Calculated properties

At the r2SCAN level, Rb3TbF6 (R3) (remark: 4f moments left out) shows a total spin moment per formula unit of 0.00 μB.